DFT results

Within DFT (r2SCAN), Co3TiO8 in P21/c is found to have a unit-cell volume (24 atoms) of 215.8 Å³. Within DFT (PBEsol), Zr4CN3 in Pm-3m is found to have a unit cell volume (8 atoms) of 96.12 Å³. Within DFT (PBEsol), Sc2TiNb3Mo3Ga3 in Cmm2 (remark: doubtful: it relaxed to a cell whose proportions differ from the given one's by over 8%) is found to have a unit cell volume of 397.5 Å³ and a number of atoms in the cell of 24. Within DFT (LDA), CsRbCa2As2 in P4mm is found to have a volume of the conventional unit cell (6 atoms) of 199.9 Å³ and a volume per atom of 33.32 Å³. TiW2 in P63/mmc was studied in DFT (r2SCAN), where its unit cell volume (12 atoms) equals 206.0 Å³. NaAlSi2O6 jadeite was studied in r²SCAN+rVV10, where its volume of the unit cell equals 398.8 Å³ and its number of atoms in the cell equals 40. CsGaTe2 in C2/c was studied in DFT (PBE), where its unit cell volume equals 700.8 Å³, its number of atoms in the cell equals 16 and its volume per atom equals 43.80 Å³. YIn2N3 in Pnnm was studied in DFT (r2SCAN), where its unit-cell volume equals 365.8 Å³ and its number of atoms in the cell equals 24. Within DFT (PBEsol), BeAg2GeS4 in I-4 is found to have a cell volume of 307.2 Å³ and a number of formula units Z of 2. lithium magnesium nitride in F-43m was studied in DFT (LDA), where its unit-cell volume equals 118.2 Å³ and its number of atoms in the cell equals 12. Within MACE-MPA-0 (machine-learned potential), K in Im-3m is found to have a unit cell volume (2 atoms) of 149.6 Å³. Mg4SnB2 in Amm2 was studied in DFT (r2SCAN), where its volume of the unit cell equals 1874 Å³ and its number of atoms in the cell equals 112. ScIn7N8 in Cm was studied in DFT (r2SCAN), where its volume of the conventional unit cell (32 atoms) equals 493.8 Å³ and its volume per atom equals 15.43 Å³. C49-titanium disilicide was studied in DFT (r2SCAN), where its conventional cell volume equals 169.9 Å³, its number of formula units Z equals 4 and its volume per atom equals 14.16 Å³. Within r²SCAN+D3(BJ), C22H14 in P-1 (remark: doubtful: the cell isn't fully relaxed) is found to have a unit-cell volume of 647.7 Å³ and a number of atoms in the cell of 72. LiYTeSe in C2/m was studied in hybrid DFT (HSE06), where its unit cell volume equals 442.1 Å³ and its number of atoms in the cell equals 16. Within r²SCAN+rVV10, chromium disulfide in Pa-3 is found to have a volume of the conventional unit cell (Z = 4) of 189.9 Å³. Within DFT (r2SCAN), L12 Pt3Al is found to have a unit cell volume (4 atoms) of 58.84 Å³. Within DFT (r2SCAN), AgIn2Sn2 in Fmm2 is found to have a unit cell volume of 491.3 Å³, a number of atoms in the cell of 20 and a volume per atom of 24.56 Å³. Within DFT (PBEsol), Sr8MgIn2 in Immm is found to have a volume of the unit cell (22 atoms) of 878.2 Å³. Within rev-vdW-DF2, W3MoSe8 in P-6m2 is found to have a volume of the conventional unit cell of 247.0 Å³ and a number of formula units Z of 1. Pb2TeS in P4/mmm was studied in DFT (r2SCAN), where its unit cell volume equals 124.5 Å³ and its number of atoms in the cell equals 4. MgGePAs in R3m was studied in DFT (PBEsol), where its unit cell volume (hexagonal axes) equals 284.1 Å³ and its number of formula units Z equals 3. chalcopyrite silver aluminum telluride was studied in hybrid DFT (HSE06), where its unit cell volume (16 atoms) equals 492.8 Å³.